rock-salt hafnium(IV) carbide / PET-OMAD-S (machine-learned potential) / unit cell volume: 97.97 Å³ / number of formula units Z: 4
TiSnTaS6 (P3m1, trigonal) / optPBE-vdW / unit cell volume: 193.5 Å³ / number of atoms in the cell: 9
MgGeO2F2 (Cmmm, orthorhombic) / r²SCAN / unit-cell volume: 122.6 Å³ / number of atoms in the cell: 12
Ta3MoCo2 (Fmm2, orthorhombic) / r²SCAN / unit-cell volume: 358.3 Å³ / number of formula units Z: 4 / volume per atom: 14.93 Å³
A15 elemental chromium / ADP (force field) / unit cell volume (8 atoms): 106.1 Å³
ordered MoS0.5SeTe0.5 (P3m1, trigonal) / MACE-MPA-0+D3(BJ) (machine-learned potential) / conventional cell volume (6 atoms): 123.3 Å³
In4Al3P5As2 (R3m, rhombohedral) / HSE06 / unit cell volume (hexagonal axes, 42 atoms): 1010 Å³
rubidium hexabromouranate(V) (R-3, rhombohedral) / r²SCAN+rVV10 / unit cell volume (hexagonal axes, 24 atoms): 826.1 Å³